DFT results

compound  symmetry  theory  energy above the ground-state hull [meV per atom]  cohesive energy [eV atom⁻¹]  ρ [g/cc]  heat of formation with spin-orbit effects included [eV atom⁻¹]
monoclinic La5Ta2O12  #12  r2SCAN  38  7.23  6.98  -3.562
monoclinic Y3ReO8  #14  r2SCAN  0.0  6.68  6.66  -3.125